DFT results

We ran SevenNet-l3i5 (machine-learned potential) on CuTa3Nb2Ru6 (space group P4mm, No. 99) and found that its volume of the conventional unit cell is 188.4 Å³ and its number of formula units Z is 1.
We ran PBE on TaWB2 (space group Amm2, No. 38) and found that its cell volume (Z = 2) is 87.12 Å³.
When Be10HfZr (space group P6/mmm) is calculated with PBE, the conventional cell volume is 123.3 Å³, the number of atoms in the cell is 12 and the volume per atom is 10.27 Å³.
We ran r²SCAN+rVV10 on Cs3Bi2Cl9 (space group R3m) and found that its unit cell volume (hexagonal axes, Z = 3) is 1355 Å³ and its volume per atom is 32.27 Å³.
We ran PBEsol on NiPtCu12 (space group P-1, No. 2) and found that its volume of the conventional unit cell is 161.7 Å³, its number of formula units Z is 1 and its volume per atom is 11.55 Å³.
We ran MACE-MPA-0 (machine-learned potential) on MoIr5Si4 (space group P4/mmm) and found that its unit-cell volume is 135.2 Å³ and its number of formula units Z is 1.
When In4P2AsSb (space group P-4m2, No. 115) is calculated with r²SCAN, the cell volume is 228.9 Å³ and the number of formula units Z is 1.
We ran PET-OMat-S (machine-learned potential) on Cd2STe (space group P3m1, No. 156) and found that its unit cell volume is 124.2 Å³ and its number of atoms in the cell is 4.
We ran PBE on rutile hafnium dioxide (space group P42/mnm, No. 136) and found that its cell volume is 75.13 Å³ and its number of atoms in the cell is 6.
When LiMgPb2 (space group P4/mmm) is calculated with r²SCAN, the cell volume is 96.40 Å³ and the number of atoms in the cell is 4.
We ran SCAN on Ag3VO4 (space group C2/c) and found that its unit cell volume is 457.6 Å³, its number of atoms in the cell is 32 and its volume per atom is 14.30 Å³.
We ran r²SCAN on MgZn3Cd6S2Te8 (space group P1, No. 1) and found that its cell volume (20 atoms) is 614.3 Å³.
We ran r²SCAN on WVN (space group P2/m, No. 10) and found that its unit cell volume (Z = 2) is 66.91 Å³.
When Pb2CdSnTe4 (space group R3m) is calculated with PBEsol, the volume of the conventional unit cell (hexagonal axes, Z = 3) is 748.4 Å³.
When Bi7Se11 (space group P-3m1, No. 164) is calculated with r²SCAN+rVV10, the cell volume V is 519.7 Å³ and the number of formula units Z is 1.
When InAlGa2O6 (space group Cm, No. 8) is calculated with PBE, the cell volume (20 atoms) is 229.0 Å³ and the volume per atom is 11.45 Å³.
We ran r²SCAN on VFe2Co3Pd6 (space group P4/mmm, No. 123) and found that its volume of the unit cell (24 atoms) is 319.7 Å³.
When SnTe2 (tin ditelluride) (space group P-3m1, No. 164) is calculated with r²SCAN+rVV10, the volume of the conventional unit cell (3 atoms) is 96.84 Å³.
We ran r²SCAN on NbMo2B6 (space group P6/mmm, No. 191) and found that its unit cell volume is 80.10 Å³ and its number of atoms in the cell is 9.
We ran r²SCAN on Mg3B2N4 (space group Ccce) and found that its unit cell volume (Z = 4) is 517.7 Å³ and its volume per atom is 14.38 Å³.
When Nb5Mo4Rh (space group P4/mmm) is calculated with r²SCAN, the volume of the conventional unit cell (10 atoms) is 165.8 Å³.
We ran MACE-MPA-0 (machine-learned potential) on ZrTi2FeNi2 (space group P21/m, No. 11) (remark: doubtful) and found that its unit cell volume (12 atoms) is 174.6 Å³ and its volume per atom is 14.55 Å³.
We ran MACE-MPA-0 (machine-learned potential) on Mg2MoInO6 (space group R3, No. 146) and found that its unit cell volume (hexagonal axes, Z = 3) is 348.2 Å³ and its volume per atom is 11.61 Å³.
We ran r²SCAN on PrPdSb (space group P63/mmc) and found that its unit-cell volume (Z = 2) is 149.2 Å³ and its volume per atom is 24.86 Å³.
We ran PBEsol on B2 NiTi and found that its conventional cell volume (Z = 1) is 26.21 Å³ and its volume per atom is 13.10 Å³.
We ran r²SCAN on SrMgO4 (space group P21/c, No. 14) and found that its unit-cell volume (Z = 2) is 143.7 Å³.
When Ti3OS (space group Cmcm) is calculated with PBE, the unit cell volume (Z = 4) is 250.6 Å³.
When Au2Ga2SSe3 (space group C2, No. 5) is calculated with PBEsol, the cell volume V is 364.9 Å³, the number of formula units Z is 2 and the volume per atom is 22.80 Å³.
We ran PBEsol on CaTiO3 (calcium titanium oxide) (space group P4/mbm, No. 127) and found that its conventional cell volume is 111.2 Å³ and its number of formula units Z is 2.
We ran PET-OMat-S (machine-learned potential) on HfTiGe2Si2 (space group F222, No. 22) and found that its conventional cell volume is 388.4 Å³, its number of formula units Z is 4 and its volume per atom is 16.18 Å³.
When Ca5SeS3Te (space group Cm, No. 8) is calculated with r²SCAN, the unit cell volume (20 atoms) is 511.9 Å³.
When φ-AgIn2 (space group I4/mcm) is calculated with mBEEF, the unit cell volume is 266.9 Å³ and the number of atoms in the cell is 12.